We ran r²SCAN on hcp Al (P63/mmc) and found that its ρ (I ∥ a) at 300 K is 2.6 uOhm cm and its ρ (I ∥ c) at 300 K is 2.2 uOhm cm. Experiment gives Al (Fm-3m) a resistivity of 2.6 μΩ cm (bulk) and a resistivity of 2.8 μΩ cm (bulk value).

When PtSi2 (Pnnm) is calculated with r²SCAN, the ρ (I ∥ a) at 300 K is 35 uOhm cm, the resistivity ρ_b at T = 300 K is 17 uOhm cm and the ρ (I ∥ c) at 300 K is 46 uOhm cm.

We ran r²SCAN on Zr2ZnN (Cmcm) and found that its ρ (I ∥ a) at 300 K is 48 uOhm cm, its resistivity ρ_b at T = 300 K is 130 uOhm cm and its ρ (I ∥ c) at 300 K is 89 uOhm cm.

When Al5Ge (Cmmm) is calculated with r²SCAN, the ρ (I ∥ a) at 300 K is 5.7 uOhm cm, the resistivity ρ_b at T = 300 K is 6.4 uOhm cm and the ρ (I ∥ c) at 300 K is 5.7 uOhm cm.

We ran r²SCAN on DyRu2Si2 (I4/mmm) and found that its ρ (I ∥ a) at 300 K is 19 uOhm cm and its ρ (I ∥ c) at 300 K is 11 uOhm cm.

We ran r²SCAN on Sc2Se (Cmcm) and found that its ρ (I ∥ a) at 300 K is 64 uOhm cm, its resistivity ρ_b at T = 300 K is 36 uOhm cm and its ρ (I ∥ c) at 300 K is 150 uOhm cm.

When CaZn2Al2 (I4/mmm) is calculated with r²SCAN, the ρ (I ∥ a) at 300 K is 7.9 uOhm cm and the ρ (I ∥ c) at 300 K is 10 uOhm cm.

When Ca2Ir2Cu (Immm) is calculated with r²SCAN, the ρ (I ∥ a) at 300 K is 34 uOhm cm, the resistivity ρ_b at T = 300 K is 4.0 uOhm cm and the ρ (I ∥ c) at 300 K is 55 uOhm cm.

We ran r²SCAN on alpha-Ta5Si3 (I4/mcm) and found that its ρ (I ∥ a) at 300 K is 87 uOhm cm and its ρ (I ∥ c) at 300 K is 57 uOhm cm. When it is measured, the resistivity is 108 μΩ cm.